Calculated properties

1. FeNiSi2 (Cm): DFT (r2SCAN) D(EF) 0.14 per eV per atom
2. Ba1 O3 Pb2 (Imma, No. 74): DFT (PBEsol) minimum optical phonon frequency ω_min at the Γ point (imaginary modes negative) -69.44 cm^-1, one-third of the trace of the high-frequency dielectric tensor 5.405, direction-averaged n(0) 2.325